trigonal Te<sub>2</sub>MoO<sub>9</sub> [P-3m1, trigonal] | DFT (PBE) (remark: doubtful) | volume of the conventional unit cell: 166.1 Å³ | number of atoms in the cell: 12 | volume per atom: 13.84 Å³
SmScAs [P4/nmm] | DFT (PBE) | volume of the conventional unit cell: 139.9 Å³ | number of formula units Z: 2 | volume per atom: 23.31 Å³
trigonal In<sub>3</sub>BN<sub>4</sub> [P3m1, trigonal] | DFT-LDA | volume of the conventional unit cell: 102.2 Å³ | number of formula units Z: 1 | volume per atom: 12.78 Å³
cubic Sc<sub>2</sub>N [Fd-3m, cubic] | r2SCAN meta-GGA | volume of the conventional unit cell: 763.2 Å³ | number of formula units Z: 16
triclinic Ca<sub>2</sub>Zn(PO<sub>4</sub>)<sub>2</sub>·2H<sub>2</sub>O [P-1, triclinic] | r2SCAN meta-GGA | volume of the conventional unit cell: 185.1 Å³ | number of formula units Z: 1
monoclinic Ta<sub>3</sub>V<sub>7</sub>Si<sub>6</sub> [Cm, monoclinic] | r2SCAN meta-GGA | volume of the conventional unit cell (32 atoms): 440.3 Å³ | volume per atom: 13.76 Å³
AlB2-type NbB<sub>2</sub> [P6/mmm, hexagonal] | DFT (PBEsol) | volume of the conventional unit cell (Z = 1): 27.19 Å³ | volume per atom: 9.064 Å³
TiMoN2 [P63/mmc] | r2SCAN meta-GGA | volume of the conventional unit cell: 156.5 Å³ | number of atoms in the cell: 16
monoclinic Ba<sub>3</sub>Bi<sub>2</sub>As<sub>4</sub> [C2/c, monoclinic] | DFT (PBEsol) | volume of the conventional unit cell: 1201 Å³ | number of formula units Z: 4
orthorhombic La<sub>2</sub>Pt<sub>3</sub>Ge [Pmm2, orthorhombic] | r2SCAN meta-GGA | volume of the conventional unit cell: 136.0 Å³ | number of atoms in the cell: 6 | volume per atom: 22.67 Å³
rock-salt PbSe [Fm-3m] | r2SCAN meta-GGA | volume of the conventional unit cell: 234.9 Å³ | number of formula units Z: 4 | volume per atom: 29.36 Å³
monoclinic TaF<sub>5</sub> [P2<sub>1</sub>/c, monoclinic] | r2SCAN+rVV10 | volume of the conventional unit cell: 331.0 Å³ | number of atoms in the cell: 24
trigonal Na<sub>2</sub>InScO<sub>4</sub> [P-3m1, trigonal] | MACE-MPA-0 (machine-learned potential) | volume of the conventional unit cell: 121.4 Å³ | number of atoms in the cell: 8 | volume per atom: 15.17 Å³
tetragonal MgZn<sub>2</sub>O<sub>3</sub> [I-4m2, tetragonal] | DFT-LDA | volume of the conventional unit cell (12 atoms): 136.9 Å³
trigonal WTiS<sub>2</sub>Se<sub>2</sub> [P3m1, trigonal] | PBE+D3(BJ) | volume of the conventional unit cell: 114.5 Å³ | number of formula units Z: 1
Au4Sn3Sb [Pmm2] | r2SCAN meta-GGA | volume of the conventional unit cell: 178.2 Å³ | number of atoms in the cell: 8 | volume per atom: 22.27 Å³
Sr2PtH6 [Cmce] | PET-MAD-S 1.6 (machine-learned potential) | volume of the conventional unit cell: 437.1 Å³ | number of atoms in the cell: 36
rhombohedral Co<sub>2</sub>Ni<sub>2</sub>Cu [R3m, rhombohedral] | r2SCAN meta-GGA | volume of the conventional unit cell (hexagonal axes, Z = 3): 162.1 Å³
orthorhombic ScSr<sub>2</sub>TaO<sub>6</sub> [Pmm2, orthorhombic] | DFT (PBE) | volume of the conventional unit cell (10 atoms): 136.8 Å³
tetragonal Ba<sub>2</sub>ZnO<sub>2</sub>ClBr [I4mm, tetragonal] | SevenNet-l3i5+D3(BJ) (machine-learned potential) | volume of the conventional unit cell: 298.8 Å³ | number of formula units Z: 2 | volume per atom: 21.34 Å³
cubic Sc<sub>4</sub>Rh<sub>7</sub>Ge<sub>6</sub> [Im-3m, cubic] | r2SCAN meta-GGA | volume of the conventional unit cell: 535.8 Å³ | number of formula units Z: 2
tetragonal PbAl<sub>2</sub>ZrO<sub>6</sub> [P4/mmm, tetragonal] | DFT (PBEsol) | volume of the conventional unit cell (10 atoms): 101.5 Å³ | volume per atom: 10.15 Å³
tetragonal La<sub>2</sub>SbO<sub>2</sub> [I4/mmm, tetragonal] | r2SCAN meta-GGA | volume of the conventional unit cell: 230.1 Å³ | number of atoms in the cell: 10 | volume per atom: 23.01 Å³
rhombohedral BiSb<sub>3</sub>Te<sub>6</sub> [R3m, rhombohedral] | revPBE+D3 | volume of the conventional unit cell (hexagonal axes, Z = 3): 1008 Å³
rhombohedral Sn<sub>2</sub>LaTaO<sub>6</sub> [R-3, rhombohedral] | PW91 | volume of the conventional unit cell (hexagonal axes): 467.6 Å³ | number of formula units Z: 3
trigonal Pd<sub>3</sub>P<sub>2</sub>S<sub>8</sub> [P-3m1, trigonal] | HSEsol | volume of the conventional unit cell: 306.5 Å³ | number of formula units Z: 1 | volume per atom: 23.58 Å³
triclinic NbTiS<sub>4</sub> [P-1, triclinic] | HSE06+D3(BJ) | volume of the conventional unit cell (6 atoms): 106.2 Å³
monoclinic In<sub>3</sub>AlGa<sub>2</sub>N<sub>6</sub> [Cm, monoclinic] | GFN1-xTB (tight binding) | volume of the conventional unit cell (24 atoms): 357.1 Å³
UCoGa5 [P4/mmm] | PET-OMat-S (machine-learned potential) | volume of the conventional unit cell: 121.5 Å³ | number of atoms in the cell: 7 | volume per atom: 17.35 Å³
cubic Ni<sub>3</sub>RhAl<sub>4</sub> [Im-3m, cubic] | PET-OMat-S (machine-learned potential) | volume of the conventional unit cell: 200.0 Å³ | number of atoms in the cell: 16
trigonal AcSnSbO<sub>6</sub> [P-31c, trigonal] | r2SCAN meta-GGA | volume of the conventional unit cell (Z = 2): 269.3 Å³
monoclinic SnSi<sub>4</sub>Ge<sub>5</sub> [Cm, monoclinic] | DFT (PBE) | volume of the conventional unit cell: 465.9 Å³ | number of formula units Z: 2